Calculated properties

1. Er₃O₃SeCl (R3̄m): vdW-DF-cx conventional cell volume (hexagonal axes, 48 atoms) 832.3 Å³, volume per atom 17.34 Å³